DFT results

CaAg4F6 [P1] by r²SCAN + SOC (remark: The undoped crystal's own electrons and holes change the coefficient by 10 μV/K or more up to 10¹⁸ per cm³ at 600 K and up to 10¹⁹ at 900 K, and the second set's often at heavier doping and lower temperature too. Those values, of which some even have their sign reversed, hang on the gap, and on giving electrons and holes the same relaxation time. r2SCAN usually makes a gap too narrow. HSE06 gives these bands a gap of 2.35 eV; The holes are so heavy that they may hop rather than move in bands, which the calculation assumes) => undoped Seebeck coefficient (600 K) -814 μV/K, undoped Seebeck coefficient (900 K) -562 μV/K
BaAs3 [C2/m] by r²SCAN + SOC (remark: The undoped crystal's own electrons and holes change the coefficient by 10 μV/K or more up to 10²⁰ per cm³ at 300 K, up to 10²⁰ at 600 K and up to 10²⁰ at 900 K, and the second set's often at heavier doping and lower temperature too. Those values, of which some even have their sign reversed, hang on the overlap, and on giving electrons and holes the same relaxation time. r2SCAN can close a real gap) => undoped Seebeck coefficient (300 K) 5 μV/K, undoped Seebeck coefficient (600 K) -3 μV/K, undoped Seebeck coefficient (900 K) -15 μV/K
potassium tetrabromopalladate(II) [P4/mmm] by r²SCAN + SOC (remark: The undoped crystal's own electrons and holes change the coefficient by 10 μV/K or more up to 10¹⁸ per cm³ at 900 K, and the second set's often at heavier doping and lower temperature too. Those values hang on the gap, and on giving electrons and holes the same relaxation time. r2SCAN usually makes a gap too narrow. HSE06 gives these bands a gap of 2.42 eV) => undoped Seebeck coefficient (900 K) -632 μV/K
Na2MgPb [P63/mmc] by r²SCAN + SOC (remark: The undoped crystal's own electrons and holes change the coefficient by 10 μV/K or more up to 10²⁰ per cm³ at 300 K, up to 10²⁰ at 600 K and up to 10²⁰ at 900 K, and the second set's often at heavier doping and lower temperature too. Those values, of which some even have their sign reversed, hang on the overlap, and on giving electrons and holes the same relaxation time. r2SCAN can close a real gap. HSE06 gives these bands no gap) => undoped Seebeck coefficient (a, 300 K) 8 μV/K, undoped Seebeck coefficient (a, 600 K) 8 μV/K, undoped Seebeck coefficient (a, 900 K) -2 μV/K, undoped Seebeck coefficient (c, 300 K) -57 μV/K, undoped Seebeck coefficient (c, 600 K) -112 μV/K, undoped Seebeck coefficient (c, 900 K) -161 μV/K
Ba2Ca2BiSbS [I4mm] by HSE06 + SOC => undoped Seebeck coefficient (a, 900 K) -30 μV/K, undoped Seebeck coefficient (c, 300 K) -886 μV/K, undoped Seebeck coefficient (c, 600 K) -304 μV/K, undoped Seebeck coefficient (c, 900 K) -34 μV/K
InGa2Sb3 [Cc] by r²SCAN + SOC (remark: The undoped crystal's own electrons and holes change the coefficient by 10 μV/K or more up to 10¹⁸ per cm³ at 300 K, up to 10¹⁹ at 600 K and up to 10¹⁹ at 900 K, and the second set's often at heavier doping and lower temperature too. Those values, of which some even have their sign reversed, hang on the gap, and on giving electrons and holes the same relaxation time. r2SCAN usually makes a gap too narrow. HSE06 gives these bands a gap of 0.40 eV) => undoped Seebeck coefficient (third, 300 K) -162 μV/K, undoped Seebeck coefficient (third, 600 K) -116 μV/K, undoped Seebeck coefficient (third, 900 K) -142 μV/K
bismuth telluride [P-3m1] by r²SCAN + SOC (remark: The undoped crystal's own electrons and holes change the coefficient by 10 μV/K or more up to 10¹⁹ per cm³ at 300 K, up to 10²⁰ at 600 K and up to 10²⁰ at 900 K, and the second set's often at heavier doping and lower temperature too. Those values, of which some even have their sign reversed, hang on the gap, and on giving electrons and holes the same relaxation time. r2SCAN usually makes a gap too narrow. HSE06 gives these bands a gap of 0.11 eV) => undoped Seebeck coefficient (300 K) -70 μV/K, undoped Seebeck coefficient (600 K) -44 μV/K
Y2GeNbN5 [Cmc21] by r²SCAN + SOC (remark: The undoped crystal's own electrons and holes change the coefficient by 10 μV/K or more up to 10¹⁸ per cm³ at 600 K and up to 10¹⁹ at 900 K, and the second set's often at heavier doping and lower temperature too. Those values, of which some even have their sign reversed, hang on the gap, and on giving electrons and holes the same relaxation time. r2SCAN usually makes a gap too narrow. HSE06 gives these bands a gap of 1.09 eV) => undoped Seebeck coefficient (c, 300 K) 246 μV/K, undoped Seebeck coefficient (c, 600 K) 67 μV/K